Simulation summary

Crystal	Space group	Method	Result
MgNiF4	#65	r²SCAN+U	average spin moment per Ni atom including induced moments 2 μ_B
C10H6CuN4NiS4	P42/mmc	r²SCAN+rVV10	average spin moment per Cu atom including induced moments 1 μ_B
Cs2RuCl2F4	Fmmm	r2SCAN	average spin moment per Ru atom including induced moments 2 μ_B
yttrium chromate(V)	#88	r²SCAN+U	average spin moment per Cr atom including induced moments 1 μ_B
A-site-ordered perovskite LaCu3Fe4O12	-	r2SCAN	average spin moment per Fe atom including induced moments 4.68 μ_B
BiVO(PO4)	#2	r²SCAN+U	average spin moment per V atom including induced moments 3 μ_B
NaLiIrCl6	#163	r2SCAN	average spin moment per Ir atom including induced moments 0.99 μ_B
LaY2Pd	#62	r2SCAN	average spin moment per La atom including induced moments 0.33 μ_B; average spin moment per Y atom including induced moments 0.28 μ_B
Ba2CrF6	#64	r²SCAN+U	average spin moment per Cr atom including induced moments 4 μ_B
SrEuF4	#123	r²SCAN+U	average spin moment per Eu atom including induced moments 6.99 μ_B
Gd3OsO7	Amm2	r2SCAN	average spin moment per Os atom including induced moments 3 μ_B
V4CrFe	P4/mmm	r2SCAN	average spin moment per Cr atom including induced moments 1.01 μ_B; average spin moment per Fe atom including induced moments 1.73 μ_B
Rb2VCl6	#71	r²SCAN+U+rVV10	average spin moment per V atom including induced moments 1 μ_B
Ni3Pd2AuSe8	#160	r2SCAN	average spin moment per Ni atom including induced moments 0.45 μ_B
KIr(HF2)F4	#1	r2SCAN	average spin moment per Ir atom including induced moments 1 μ_B
BiCrWO6	#102	r²SCAN+U	average spin moment per Cr atom including induced moments 3 μ_B
NiSe4	P21/c	r2SCAN	average spin moment per Ni atom including induced moments 0.45 μ_B
Tl3GdS3	#11	r²SCAN+rVV10	average spin moment per Gd atom including induced moments 7 μ_B
Sr2MgReO6	I4/m	r2SCAN	average spin moment per Re atom including induced moments 0.99 μ_B
GaVSe3	#11	r²SCAN+rVV10	average spin moment per V atom including induced moments 2 μ_B
Al2V2O7	#15	r²SCAN+U	average spin moment per V atom including induced moments 1 μ_B
TlMnO3	#15	r²SCAN+U	average spin moment per Mn atom including induced moments 4 μ_B
RhPd3Pt2	#123	r2SCAN	average spin moment per Rh atom including induced moments 1.14 μ_B
Sr3LuCrO6	#167	r²SCAN+U	average spin moment per Cr atom including induced moments 3 μ_B